{"formula": "Zn3S2Te", "sg": "Imm2", "xc": "r²SCAN", "cell volume V [Å³]": 267.4, "number of atoms in the cell": 12, "volume per atom [Å³]": 22.28}
{"formula": "ordered CdSe0.25Te0.75", "sg": "Pm", "xc": "Stillinger-Weber (force field)", "cell volume V (8 atoms) [Å³]": 258.6}
{"formula": "CuSe", "sg": "R3m", "xc": "SevenNet-0 (machine-learned potential)", "cell volume V (hexagonal axes, Z = 9) [Å³]": 376.1}
{"formula": "AsOBr", "sg": "P4/nmm", "xc": "r²SCAN+D3(BJ)", "cell volume V [Å³]": 105.0, "number of formula units Z": 2, "volume per atom [Å³]": 17.50}
{"formula": "CsHg4As3", "sg": "P4/mmm", "xc": "PET-OMat-S (machine-learned potential)", "cell volume V [Å³]": 235.9, "number of formula units Z": 1}
{"formula": "In4NPSbAs", "sg": "I-4", "xc": "HSE", "cell volume V [Å³]": 399.5, "number of atoms in the cell": 16}
{"formula": "TlLaW2O8", "sg": "P2", "xc": "r²SCAN", "cell volume V (48 atoms) [Å³]": 693.1}
{"formula": "LiBaBi", "sg": "P-62m", "xc": "PET-OMat-S+D3(BJ) (machine-learned potential)", "cell volume V [Å³]": 294.3, "number of atoms in the cell": 9}
{"formula": "CaIn2As2O7", "sg": "R32", "xc": "r²SCAN", "cell volume V (hexagonal axes) [Å³]": 630.7, "number of atoms in the cell": 36}
{"formula": "ordered Sn0.25Si0.75", "sg": "P-4m2", "xc": "SevenNet-l3i5 (machine-learned potential)", "cell volume V (4 atoms) [Å³]": 95.84}
{"formula": "GaAl2N2As", "sg": "P3m1", "xc": "r²SCAN", "cell volume V [Å³]": 166.9, "number of atoms in the cell": 12}
{"formula": "Mg2RhPd2Zn5", "sg": "P4/mbm", "xc": "r²SCAN", "cell volume V (20 atoms) [Å³]": 308.2}
{"formula": "Ba2AsCl", "sg": "R-3m", "xc": "GGA-PBEsol", "cell volume V (hexagonal axes, Z = 3) [Å³]": 421.0, "volume per atom [Å³]": 35.09}
{"formula": "Sc4Ag4AlIn3", "sg": "Imm2", "xc": "r²SCAN+SOC", "cell volume V [Å³]": 487.9, "number of atoms in the cell": 24}
{"formula": "ordered Sn0.25Si0.25Ge0.5", "sg": "Imm2", "xc": "GGA-PBEsol", "cell volume V (16 atoms) [Å³]": 396.3, "volume per atom [Å³]": 24.77}
{"formula": "Sn4SSe3", "sg": "Pmm2", "xc": "rev-vdW-DF2", "cell volume V [Å³]": 214.6, "number of formula units Z": 1}
{"formula": "MgAl3Si8", "sg": "R-3m", "xc": "r²SCAN", "cell volume V (hexagonal axes, 36 atoms) [Å³]": 640.0}
{"formula": "LuScIn4S8", "sg": "C2/m", "xc": "HISS", "cell volume V [Å³]": 659.5, "number of atoms in the cell": 28}
{"formula": "ordered SrIn0.75Al0.25", "sg": "Pmm2", "xc": "MACE-MPA-0 (machine-learned potential)", "cell volume V [Å³]": 276.1, "number of atoms in the cell": 8}
{"formula": "trigonal Te", "sg": "P3221", "xc": "PET-OMat-S (machine-learned potential)", "remark": "doubtful: it relaxed to a cell whose proportions differ from the given one's by over 8%", "cell volume V (3 atoms) [Å³]": 105.6}
{"formula": "In4P2Te2Se", "sg": "Imm2", "xc": "r²SCAN+rVV10", "cell volume V (Z = 2) [Å³]": 538.2, "volume per atom [Å³]": 29.90}
{"formula": "MgCd2ZnTe4", "sg": "Cm", "xc": "DFT-LDA", "cell volume V [Å³]": 508.8, "number of atoms in the cell": 16, "volume per atom [Å³]": 31.80}
{"formula": "Bi2O5", "sg": "C2/c", "xc": "r²SCAN", "cell volume V (Z = 4) [Å³]": 377.2}
{"formula": "Ti2GeSi3", "sg": "Pmm2", "xc": "r²SCAN", "cell volume V (6 atoms) [Å³]": 86.75}
{"formula": "ZnMnTeO6", "sg": "P-31c", "xc": "r²SCAN+U", "cell volume V [Å³]": 193.0, "number of atoms in the cell": 18}
{"formula": "La2PtSnO6", "sg": "R-3", "xc": "GGA-PBEsol", "cell volume V (hexagonal axes, 30 atoms) [Å³]": 407.8}
{"formula": "Mn2Fe5Co", "sg": "Imm2", "xc": "MEAM (force field)", "cell volume V [Å³]": 189.4, "number of formula units Z": 2, "volume per atom [Å³]": 11.83}
{"formula": "Cs2MnF4", "sg": "I4/mmm", "xc": "r²SCAN+rVV10", "cell volume V [Å³]": 268.1, "number of formula units Z": 2, "volume per atom [Å³]": 19.15}
{"formula": "HfSnSe4", "sg": "C2/m", "xc": "PBE+D3(BJ)", "cell volume V (24 atoms) [Å³]": 604.6}
{"formula": "SbTe2Se6", "sg": "C2/m", "xc": "r²SCAN+rVV10", "cell volume V (18 atoms) [Å³]": 492.7, "volume per atom [Å³]": 27.37}
{"formula": "MgAs2", "sg": "I4122", "xc": "rSCAN", "cell volume V [Å³]": 289.8, "number of atoms in the cell": 12, "volume per atom [Å³]": 24.15}
{"formula": "In2Ga2AsSb3", "sg": "R-3m", "xc": "PET-OMAD-S (machine-learned potential)", "cell volume V (hexagonal axes) [Å³]": 577.0, "number of formula units Z": 3}